ZrNH in Pmmn
functional: the learned potential PET-MAD, at its own relaxed structure and not DFT's
equilibrium volume predicted by a machine-learned interatomic potential: 11.81 Å³ per atom
ΔE<sub>f</sub> (MLIP-only relaxation): -1.139 eV per atom
energy above hull after MLIP-only relaxation: 160 meV per atom

TcAc<sub>2</sub>O<sub>5</sub> in P4/mmm
functional: the learned potential PET-MAD, at its own relaxed structure and not DFT's
equilibrium volume predicted by a machine-learned interatomic potential: 15.12 Å³ per atom
ΔE<sub>f</sub> (MLIP-only relaxation): -2.726 eV per atom
energy above hull after MLIP-only relaxation: 227 meV per atom